formula, space group, functional, remark, result
FrBa2Zn2F9, No. 160, r²SCAN, -, r2SCAN band gap before spin-orbit correction 5.68 eV
Cs2SrMgBi2, No. 115, r²SCAN, without LO-TO splitting, ω_max(Γ) 177 cm^-1